Li2Ni4As3P [Amm2, No. 38] | SOGGA11 | calculated VBM–CBM gap 0.00 eV
CoAu2Ni2 [I4mm, No. 107] | PBEsol+DMFT | calculated VBM–CBM gap 0.00 eV
AgZn2GaS4 [I-42m, No. 121] | r²SCAN | calculated VBM–CBM gap 2.03 eV
Ti5B6 [Cmmm] | r²SCAN | calculated VBM–CBM gap 0.00 eV
BVO [P2_1/m, No. 11] | G0W0 with spin-orbit coupling | calculated VBM–CBM gap 2.17 eV
ScNiP [P2_1/m, No. 11] | HSE06 | calculated VBM–CBM gap 0.00 eV
NiSbAs [Pmn2_1, No. 31] | HSE06 | calculated VBM–CBM gap 0.00 eV
Rb2TmTe3O12 [R-3m, No. 166] | HSE06 (remark: 4f levels left out) | calculated VBM–CBM gap 0.00 eV